Computed values

1. InGdO$_{3}$ [P3m1], m/n superlattice, m = 1, n = 1: GGA-PBEsol ρ$_{calc}$ 8.106 g/cm^3, average nearest-neighbour interatomic distance 2.230 Å, unit cell dimension a 3.592 Å, unit-cell parameter c 5.868 Å, mean Gd–neighbor distance (7 nearest neighbors) 2.370 Å, mean In–neighbor distance (7 nearest neighbors) 2.332 Å